| Formula | Symmetry | Functional | Remark | Result |
|---|---|---|---|---|
| Au3Ag3O4 | R-3m, No. 166 | PBEsol | - | cell volume V (hexagonal axes) 480.1 Å³; number of atoms in the cell 30 |
| VTe2 | Pnnm, No. 58 | PET-OMat-S (machine-learned potential) | not the ground state | unit cell volume (6 atoms) 150.6 Å³ |
| CuZr2Hf | P4/mmm, No. 123 | LDA | - | cell volume (Z = 1) 74.27 Å³ |
| PdRhSc2 | P4/mmm, No. 123 | PBEsol | - | cell volume V 67.15 Å³; number of formula units Z 1 |